Sc2InBiO6 (Cm) was studied in SCAN, where its hole mass (harmonic mean over directions) equals 1.743 m_e.
WMoN (I-4m2) (with the lattice vectors of WMoC) was studied in DFT (PBEsol), where its calculated band gap equals 0.00 eV.